Crystal, Symmetry, Theory, Result
Li2AgCrF8, Cmmm, r2SCAN+U, ΔE_hull 33 meV atom⁻¹; crystallographic density Dx 3.93 g/cm^3
tetragonal HfZrON₂, No. 107, r²SCAN, ΔE_hull 50 meV atom⁻¹; cohesive energy Ec 7.28 eV/atom; crystallographic density Dx 5.94 g/cm^3; formation enthalpy with spin-orbit coupling -2.386 eV/atom
MgCoCl4, P2/m, r2SCAN+U+rVV10, ΔE_hull 3 meV atom⁻¹; crystallographic density Dx 2.91 g/cm^3
tetragonal SrCu₂F₁₁, No. 140, r²SCAN, ΔE_hull 115 meV atom⁻¹; cohesive energy Ec 3.13 eV/atom; crystallographic density Dx 3.35 g/cm^3